Calculated properties

Fe2In2O7 (Fd-3m) by r²SCAN+U → elastic modulus c11 337 GPa, elastic modulus c12 128 GPa, elastic modulus c44 32.6 GPa
FeCo2Ni9 (P4/mmm) by r2SCAN → dNN(Co–Ni) 2.46 Å, dNN(Fe–Ni) 2.46 Å, closest Ni–Ni contact distance 2.46 Å
monoclinic sodium praseodymium ruthenium oxide NaPr₂RuO₆ (No. 14) by r2SCAN → formation enthalpy -2.57 eV per atom
hexagonal intermetallic CuIn (No. 191) by r2SCAN → elastic modulus c11 142 GPa, elastic modulus c12 80.5 GPa, elastic modulus c13 48.4 GPa, elastic modulus c33 159 GPa, elastic modulus c44 35.9 GPa
Co4GaS8 (F-43m) by r2SCAN → formation enthalpy -0.52 eV per atom
orthorhombic intermetallic ScPtIn (No. 62) by r2SCAN → Sc 3d PDOS at EF (states/eV/Sc atom) 0.70, Pt 5d PDOS at EF (states/eV/Pt atom) 0.17, In 5s PDOS at EF (states/eV/In atom) 0.032, In 5p PDOS at EF (states/eV/In atom) 0.41
tetragonal intermetallic Mo₂Ru₃Ga (No. 123) by r2SCAN → mean atoms-in-molecules (AIM) basin volume for Mo 13.5 Å3, mean atoms-in-molecules (AIM) basin volume for Ru 15.9 Å3, mean atoms-in-molecules (AIM) basin volume for Ga 10.9 Å3
UO2Cl (Cmcm) by HSE06 → calculated Eg (monolayer) 3.27 eV